Calculated properties

- Mg2NbO3 (P-3m1): PBEsol+DMFT electronic heat capacity coefficient γ 2.832 mJ/(mol K²)
- CoPt2Cu4 (Immm): PBEsol+DMFT electronic heat capacity coefficient γ 79.10 mJ/(mol K²)